{"compound": "N", "space_group": "P42/mnm", "method": "HSE06+D3", "remark": "doubtful: two programs disagree under rev-vdW-DF2", "cell volume (4 atoms) [Å³]": 84.11}
{"compound": "Nb2CP MAX phase", "method": "DFT-PBEsol", "cell volume V (8 atoms) [Å³]": 106.7}